{"compound": "intermetallic ZrZn2Sn", "space_group": "P4/mmm", "method": "r²SCAN", "shear modulus G [GPa]": 63.1, "elastic modulus [GPa]": 157, "Poisson coefficient": 0.24, "crystallographic density Dx [g cm⁻³]": 7.80, "bulk modulus B [GPa]": 102, "A^U": 0.02}
{"compound": "Ni3PtN", "space_group": "Pm-3m", "method": "r²SCAN", "shear modulus G [GPa]": 81.4, "elastic modulus [GPa]": 219, "Poisson coefficient": 0.35, "crystallographic density Dx [g cm⁻³]": 11.9, "bulk modulus B [GPa]": 238, "A^U": 0.32}
{"compound": "patronite VS4", "experimental value": "density 2.83 g/cm³ (patronite, calculated from X-ray cell)", "method": "r2SCAN+rVV10", "shear modulus G [GPa]": 11.2, "elastic modulus [GPa]": 28.7, "Poisson coefficient": 0.29, "crystallographic density Dx [g cm⁻³]": 2.83, "bulk modulus B [GPa]": 18.4, "A^U": 4.8}
{"compound": "Pd5Zn4Al", "space_group": "P4/mmm", "method": "r²SCAN", "shear modulus G [GPa]": 51.2, "elastic modulus [GPa]": 139, "Poisson coefficient": 0.36, "crystallographic density Dx [g cm⁻³]": 9.74, "bulk modulus B [GPa]": 161, "A^U": 2.3}
{"compound": "KBiSe2", "space_group": "R-3m", "method": "r2SCAN+rVV10", "shear modulus G [GPa]": 22.9, "elastic modulus [GPa]": 57.4, "Poisson coefficient": 0.25, "crystallographic density Dx [g cm⁻³]": 5.63, "bulk modulus B [GPa]": 38.3, "A^U": 1.3}
{"compound": "AlAg2BSe4", "space_group": "I-4", "method": "r2SCAN+rVV10", "shear modulus G [GPa]": 11, "elastic modulus [GPa]": 32}
{"compound": "BeLi2SiS4", "space_group": "I-4", "method": "r²SCAN", "shear modulus G [GPa]": 28.6, "elastic modulus [GPa]": 72.8, "Poisson coefficient": 0.28, "crystallographic density Dx [g cm⁻³]": 2.09, "bulk modulus B [GPa]": 54.1, "A^U": 1.3}
{"compound": "ordered Ba0.5Sr0.5", "space_group": "P2_1/m", "method": "r²SCAN", "shear modulus G [GPa]": 6.5, "elastic modulus [GPa]": 16.1, "Poisson coefficient": 0.23, "crystallographic density Dx [g cm⁻³]": 3.06, "bulk modulus B [GPa]": 9.9, "A^U": 2.2}
{"compound": "CoCr3P4O16", "space_group": "Pm", "method": "r2SCAN+U", "shear modulus G [GPa]": 67.0, "elastic modulus [GPa]": 159, "Poisson coefficient": 0.18, "crystallographic density Dx [g cm⁻³]": 3.81, "bulk modulus B [GPa]": 83.5, "A^U": 0.11}
{"compound": "La2GaTe (lanthanum gallium telluride)", "space_group": "Cmcm", "method": "r2SCAN+rVV10", "shear modulus G [GPa]": 30.9, "elastic modulus [GPa]": 78.5, "Poisson coefficient": 0.27, "crystallographic density Dx [g cm⁻³]": 6.35, "bulk modulus B [GPa]": 56.7, "A^U": 1.1}
{"compound": "intermetallic CaPt2Al", "space_group": "Pmmn", "method": "r²SCAN", "shear modulus G [GPa]": 28.0, "elastic modulus [GPa]": 74.4, "Poisson coefficient": 0.33, "crystallographic density Dx [g cm⁻³]": 9.41, "bulk modulus B [GPa]": 69.6, "A^U": 1.3}
{"compound": "C18H12F4", "space_group": "P-1", "method": "r2SCAN+rVV10", "shear modulus G [GPa]": 4.5, "elastic modulus [GPa]": 12.2, "Poisson coefficient": 0.35, "crystallographic density Dx [g cm⁻³]": 1.54, "bulk modulus B [GPa]": 11.7, "A^U": 7.3}
{"compound": "Rh3Cu4", "space_group": "I4/mmm", "method": "r²SCAN", "shear modulus G [GPa]": 75.5, "elastic modulus [GPa]": 201, "Poisson coefficient": 0.33, "crystallographic density Dx [g cm⁻³]": 10.6, "bulk modulus B [GPa]": 199, "A^U": 1.7}
{"compound": "Ni7InS16 (nickel indium sulfide)", "space_group": "R-3", "method": "r²SCAN", "shear modulus G [GPa]": 59, "elastic modulus [GPa]": 146}
{"compound": "Y2Pt3ZnGe4", "space_group": "P-4m2", "method": "r²SCAN", "shear modulus G [GPa]": 34.9, "elastic modulus [GPa]": 96.3, "Poisson coefficient": 0.38, "crystallographic density Dx [g cm⁻³]": 10.1, "bulk modulus B [GPa]": 130, "A^U": 0.46}
{"compound": "intermetallic Mg2In7", "space_group": "P-31m", "method": "r²SCAN", "shear modulus G [GPa]": 6.2, "elastic modulus [GPa]": 17.7, "Poisson coefficient": 0.42, "crystallographic density Dx [g cm⁻³]": 6.30, "bulk modulus B [GPa]": 27.4, "A^U": 12}
{"compound": "MnBaSiSe4", "space_group": "P2_1/m", "method": "r2SCAN+rVV10", "shear modulus G [GPa]": 18.3, "elastic modulus [GPa]": 46.9, "Poisson coefficient": 0.28, "crystallographic density Dx [g cm⁻³]": 4.82, "bulk modulus B [GPa]": 34.8, "A^U": 0.87}
{"compound": "SmRh3Si2 (samarium rhodium silicide)", "space_group": "P6/mmm", "method": "r²SCAN", "shear modulus G [GPa]": 109, "elastic modulus [GPa]": 273, "Poisson coefficient": 0.26, "crystallographic density Dx [g cm⁻³]": 8.86, "bulk modulus B [GPa]": 187, "A^U": 0.07}
{"compound": "intermetallic CoRhIr4", "space_group": "Pmmn", "method": "r²SCAN", "shear modulus G [GPa]": 194, "elastic modulus [GPa]": 485, "Poisson coefficient": 0.25, "crystallographic density Dx [g cm⁻³]": 18.9, "bulk modulus B [GPa]": 324, "A^U": 0.28}
{"compound": "Mn2V3O8", "space_group": "P63", "method": "r2SCAN+U", "shear modulus G [GPa]": 48, "elastic modulus [GPa]": 129}
{"compound": "K2LiV5O14·5H2O", "space_group": "P-1", "method": "r²SCAN", "shear modulus G [GPa]": 10, "elastic modulus [GPa]": 27}
{"compound": "ordered AgIn0.5Al0.5Te2", "space_group": "I-4", "method": "r2SCAN+rVV10", "shear modulus G [GPa]": 15.1, "elastic modulus [GPa]": 40.8, "Poisson coefficient": 0.36, "crystallographic density Dx [g cm⁻³]": 5.66, "bulk modulus B [GPa]": 47.0, "A^U": 0.85}
{"compound": "Co4AuSe8 (cobalt gold selenide)", "space_group": "F-43m", "method": "r²SCAN", "shear modulus G [GPa]": 17.6, "elastic modulus [GPa]": 49.0, "Poisson coefficient": 0.39, "crystallographic density Dx [g cm⁻³]": 6.95, "bulk modulus B [GPa]": 73.3, "A^U": 0.16}
{"compound": "Y3VO6", "space_group": "Ibca", "method": "r²SCAN", "shear modulus G [GPa]": 67, "elastic modulus [GPa]": 175}